DFT results

* HoCr6Ge6 (Amm2): DFT (r2SCAN) formation energy per atom -0.2 eV/atom
* CsTcF5 (Pmc21): DFT (r2SCAN) formation energy per atom -2.7 eV/atom
* cubic antiperovskite Ca3GeO (Pm-3m): r2SCAN+rVV10 formation energy per atom -1.8 eV/atom
* Ge2SbTe4 (C2/m): OFR2 (remark: doubtful: it includes the strain energy of another functional's geometry) formation energy per atom 0.0 eV/atom